r²SCAN+rVV10 run on ScTeY2 (Amm2) finished: principal component of the electric field gradient at the scandium site = 2.65 ×10²¹ V/m², ηQ(Sc) = 0.32, magnitude of e²qQ/h at the Sc site = 14.1 MHz, position of the highest-frequency peak in the scandium NQR spectrum = 2.99 MHz, principal component of the electric field gradient at the tellurium site = -8.03 ×10²¹ V/m², ηQ(Te) = 0.09
GGA-PBEsol run on CaZrSiGeO7 (P1), -1.6% biaxial strain in the (001) plane finished: average volume per atom = 12.7 Å³/atom
r²SCAN+rVV10 run on cubic CoCr2O4(100) on tetragonal LaCuOS(001) finished: ideal work of separation (W_sep) = 1.94 J m-2, smallest cross-interface atomic separation = 1.84 Å, interface dipole Δ = 1.42 eV
r²SCAN+rVV10 run on BFO (Cm) finished: formation enthalpy = -2.71 eV/atom [measured: B3O3F3 (phase not stated): formation enthalpy -2454 kJ/mol (298.15 K, solution calorimetry)]
r²SCAN run on F6Li2Pd (P4_2/mnm) finished: principal component of the electric field gradient at the lithium site = 0.033 ×10²¹ V/m², ηQ(Li) = 0.32, magnitude of e²qQ/h at the Li site = 0.032 MHz, position of the highest-frequency peak in the lithium NQR spectrum = 0.016 MHz
HSE run on HfNV2 (P4/nmm) finished: lowest optical phonon frequency at Γ (imaginary shown as negative) = -131.5 1/cm
r²SCAN+rVV10 run on C4H22Cl3NdO10 (P-1) finished: incompressibility = 28 GPa
r²SCAN run on B3Ru7 (P6_3mc), neutral v_Ru, site 6c at 0.46 0.54 0.5, Ru-rich finished: formation energy = 1.31 eV
r²SCAN+rVV10 run on C9H19Cl2N3O5Pt (P-1) finished: first-neighbor distance r(N–H) = 1.02 Å, first-neighbor distance r(H–C) = 1.09 Å, first-neighbor distance r(C–O) = 1.22 Å, first-neighbor distance r(N–C) = 1.33 Å, NN C–C separation = 1.51 Å, first-neighbor distance r(Pt–O) = 2.01 Å
r²SCAN run on Bi2IrO8Sc (Cmmm) finished: incompressibility = 135 GPa
r²SCAN run on AgCuO4P (I-4), at 300 K finished: phonon frequency at which cumulative κ_lat reaches 50% of the total = 46 1/cm, phonon frequency at which cumulative κ_lat reaches 90% of the total = 179 1/cm
r²SCAN+SOC run on O3Rb3SeV (R3c) finished: valence-band spin splitting Δv = 0.00 meV, CB spin splitting = 0.00 meV
r²SCAN run on In2P2S2SeTe5 (P1), +0.5% uniaxial strain along [010] finished: theoretical band gap Eg = 0.98 eV
the learned potential PET-MAD (at r²SCAN's structures) run on HfN2Pa2Si (I-4m2) finished: ML-potential formation energy E_form = -1.692 eV/atom, signed distance above the hull of other stoichiometries by a machine-learned interatomic potential = 36 meV atom⁻¹, residual pressure from a machine-learned potential at the DFT-optimized cell = 0.0 GPa
r²SCAN run on LaSc2Cu4Al (R-3m) finished: spectral extent of optical hyperbolicity = 0.00 eV, average interband dielectric loss factor ε″ over the 800–2500 nm band = 45
r²SCAN run on Cr4Si3 (P-1) finished: density ρ = 5.62 g/cm3, energy relative to competing phases = 40 meV atom⁻¹, cohesion energy = 4.18 eV/atom, Fermi-level density of states = 0.45 per eV per atom
r²SCAN+rVV10 run on Ba2Cu (C2/m) finished: distance to the convex hull = 21 meV atom⁻¹, cohesion energy = 2.85 eV/atom, density ρ = 4.30 g/cm3
r²SCAN run on B2LiO6P (C2/c) finished: first-neighbor distance r(B–O) = 1.44 Å, first-neighbor distance r(P–O) = 1.53 Å, first-neighbor distance r(Li–O) = 1.93 Å
r²SCAN+rVV10 run on As3GeSi2 (C2/m) finished: electron occupation of the 4s subshell per germanium atom = 1.3, normalized first moment of the occupied Ge 4s projected density of states about the VBM = -9.31 eV, electron occupation of the 4p subshell per germanium atom = 2.6, electron occupation of the 3p subshell per silicon atom = 2.5, electron occupation of the 4s subshell per arsenic atom = 1.7, normalized first moment of the occupied As 4s projected density of states about the VBM = -10.63 eV
r²SCAN run on Ba4Mn3O12Sc (R-3m), (0001) face, terminated by 3 O, with Ba and Mn beneath and, on the other side, Mn-terminated, with Ba beneath finished: mean E_surf = 1.43 J m-2, mean surface stress (fxx + fyy)/2 (tension positive) = -0.9 N/m
r²SCAN run on PPd4Sb (Cmc2_1) finished: plasma energy = 3.76 eV, rms Fermi velocity ⟨v_F²⟩^(1/2) = 5.40 ×10⁵ m/s, ρ0 × λ = 19.6 ×10⁻¹⁶ Ω m², ωp,min = 3.50 eV, ħω_p (max) = 4.16 eV, ρλ along the most favorable axis = 16.1 ×10⁻¹⁶ Ω m²
DD-r²SCANH with spin-orbit coupling run on CdC2O2N2H6I2 (P-1) finished: energy by which the lowest direct gap exceeds the band gap with the DD-r2SCANH functional = 0.10 eV
GW (G0W0@r²SCAN) run on MgZnSi2As4 (I-4), start: r²SCAN finished: theoretical band gap Eg = 2.04 eV
r²SCAN run on Ca2Au2Ga (C2/m) finished: reflectivity at 450 nm = 52 %, reflectivity at 550 nm = 59 %, reflectivity at 633 nm = 63 %, reflectivity at 650 nm = 63 %
HSE run on Ca3N3Ta (Cmcm), (001) face, 12.7 Å film finished: E_vac − E_CBM = 2.67 eV
r²SCAN run on Al3PdRh2 (P4/mmm) finished: σ_abs/V for a small spherical nanoparticle in water at λ = 400–700 nm = 25 μm²/μm³, σ_abs/V for a small spherical nanoparticle in water at λ = 700–1350 nm = 6.4 μm²/μm³
r²SCAN+rVV10 run on P-3m1 Ag2F(10-10) on Fm-3m Rb2S(110) (remark: this method failed a lab check: work of separation) finished: ideal work of separation (W_sep) = 1.21 J m-2
r²SCAN run on Ca2Ni3Rh (R-3m) finished: g(EF) = 0.53 per eV per atom
r²SCAN run on hexagonal BN, Cu_i diffusion, charge state +1 (remark: The lowest form's or the saddle's largest moves, in the smaller cell and then in HSE06, add up to over 0.8 Å, so HSE06's value is less sure) finished: (0 0 1) in-plane migration barrier = 0.06 eV
r²SCAN+U+rVV10 run on Cl3MnTl (Pnma) finished: distance to the convex hull = 0.0 meV atom⁻¹, density ρ = 4.93 g/cm3, formation energy E_f calculated with spin–orbit coupling (SOC) = -1.444 eV/atom [measured: Cl3MnTl (phase not stated): density 4.856 g/cm³ (298 K, from lattice constants)]
OFR2 run on LaRuZn (P-6m2) (remark: doubtful) finished: average Fermi velocity = 3.245 10⁵ m/s
r²SCAN+U run on O8Si2UY (I-4m2) finished: ΔE to next VB (same spin) = 0.71 eV